crystal	space group	theory	result	experiment
junction between ZnSe and ZnS (substrate: ZnS₀.₅Se₀.₅(001))	-	HSE06 with spin–orbit coupling	electron barrier from the first layer into the second 0.194 eV; hole barrier from the first layer into the second 0.661 eV; computed first layer's gap 2.33 eV; computed second layer's gap 3.18 eV	-
monoclinic Rb₂Ni₂PoO₆	No. 12	r2SCAN+U shifted to the HSE06 gap	refractive index at 589 nm (perpendicular to the ab plane) 1.91; refractive index at 589 nm (along a) 2.09; refractive index at 589 nm (along b) 2.10	-
CaTa4O11	P6322	revPBE+D3	lattice constant a 6.245 Å; lattice constant c 12.316 Å	a = 6.23, c = 12.22 Å (calciotantite)
NaPbZnCl5	C2/c	r2SCAN+rVV10	nearest neighbours (Zn–Cl) 2.25 Å; nearest neighbours (Na–Cl) 2.55 Å; nearest neighbours (Pb–Cl) 2.64 Å	-
tetragonal Sc₄CBi₂	No. 139	r2SCAN meta-GGA	interband ε2 (0.5 eV) 39; interband ε2 (0.75 eV) 32; interband ε2 (1 eV) 21; interband ε2 (1.25 eV) 13; interband ε2 (1.5 eV) 6.8; interband ε2 (2 eV) 8.9	-
orthorhombic YNi₄Pt	No. 65	r2SCAN meta-GGA	magnetic moment 0.3 μB per atom	-
monoclinic HfMo₂TiN₂	No. 6	DFT (PBEsol)	lowest optical phonon at the zone centre (negative if imaginary) 140.4 cm⁻¹; electron-phonon coupling constant λ 0.471; electrons' mean free path at 300 K 4.928 nm	-
Ni4InSb12	Im-3	r2SCAN meta-GGA	bulk modulus 79 GPa	-